Calculated properties

[r2SCAN meta-GGA] trigonal Pu₂O₂S (P3̄m1, No. 164): electron effective mass m* = 3.90 m₀
[r²SCAN+rVV10] orthorhombic HfSe₂Cl₁₂ (Fdd2, No. 43): electron effective mass m* = 6.20 m₀
[GGA-PBEsol] monoclinic ordered Ga₂Te₂.₅S₀.₅ (Cm, No. 8): electron effective mass m* = 0.28 m₀
[r²SCAN+rVV10] monoclinic TlPaCl₅ (C2/c, No. 15): electron effective mass m* = 30.00 m₀
[r²SCAN+D3(BJ)] orthorhombic KYLuF₇ (Amm2, No. 38): electron effective mass m* = 0.60 m₀
[r2SCAN meta-GGA] monoclinic YScNi₂Sb₂ (Pm, No. 6): electron effective mass m* = 0.72 m₀
[r²SCAN+rVV10] hexagonal PtS₂ (P6₃mc, No. 186): electron effective mass m* = 0.35 m₀
[r2SCAN meta-GGA] TiP2O7 (P21): electron effective mass m* = 5.30 m₀